Simulation summary

* VCoAs (Pnma): DFT (r2SCAN) electron mass (along b) 2.5 m_e, electron mass (along c) 2.9 m_e, electron mass (along a) 3.8 m_e